Computed values

* 3R-copper gallium oxide: GGA-PBEsol ΔEf -1.41 eV atom⁻¹
* triclinic NbI3Br2 (P-1, triclinic): r2SCAN+rVV10 ΔEf -0.71 eV atom⁻¹
* cubic iron trifluoride (Pm-3m, cubic): r2SCAN+U ΔEf -2.63 eV atom⁻¹; vs expt.: FeF3 (R-3c): formation enthalpy = -1039 kJ/mol
* orthorhombic AIS (Pna2_1, orthorhombic): HSE ΔEf -0.56 eV atom⁻¹
* Rb2CuBeBr6 (P21/m): r2SCAN+rVV10 ΔEf -1.29 eV atom⁻¹
* BaGaH5 (P21212): r²SCAN ΔEf -0.31 eV atom⁻¹
* hexagonal Ta2HS4 (P-6m2, hexagonal): r2SCAN+rVV10 ΔEf -1.09 eV atom⁻¹
* monoclinic V4O5F (C2, monoclinic): r2SCAN+U ΔEf -2.53 eV atom⁻¹
* rhombohedral Lu3RhO6 (R-3, rhombohedral): r²SCAN ΔEf -3.12 eV atom⁻¹
* triclinic Li5Tl3Br12 (P1, triclinic): r2SCAN+rVV10 ΔEf -1.17 eV atom⁻¹
* Rb2VRu3As4 (P42/mcm): r2SCAN+rVV10 ΔEf -0.46 eV atom⁻¹
* monoclinic Tl2AgAsS4 (C2/c, monoclinic): r2SCAN+rVV10 ΔEf -0.26 eV atom⁻¹
* tetragonal HfZrTiN3 (I4mm, tetragonal): PET-OMAD-S (machine-learned potential) ΔEf -1.93 eV atom⁻¹
* monoclinic Ni3Se4O10Cl2 (C2/m, monoclinic): r2SCAN+U ΔEf -1.01 eV atom⁻¹
* monoclinic Y5Os4Si14 (P2_1/c, monoclinic): r²SCAN ΔEf -0.67 eV atom⁻¹
* GaBP2 (P3m1): GGA-PBE ΔEf -0.16 eV atom⁻¹
* orthorhombic uranyl bromide (Pnma, orthorhombic): r2SCAN+U ΔEf -2.29 eV atom⁻¹; vs expt.: UO2Br2 (phase not stated): formation enthalpy = -276.6 kcal/mol, or -2.399 eV/atom (298 K)
* Sb2Te2Se (P-3m1): r2SCAN+D4 ΔEf -0.19 eV atom⁻¹
* triclinic Co8O(PO4)4Cl3 (P1, triclinic): r2SCAN+U ΔEf -1.83 eV atom⁻¹
* cubic RaBaPo2 (Fd-3m, cubic): r²SCAN ΔEf -1.83 eV atom⁻¹
* Sr2NBr (R-3m): WC ΔEf -1.68 eV atom⁻¹
* Li17Sr6Ni6 (Fm-3m): r²SCAN ΔEf 0.12 eV atom⁻¹
* orthorhombic Ba4PbBr10 (Immm, orthorhombic): r2SCAN+rVV10 ΔEf -2.22 eV atom⁻¹
* trigonal SnSeS (P-3m1, trigonal): r2SCAN+rVV10 ΔEf -0.47 eV atom⁻¹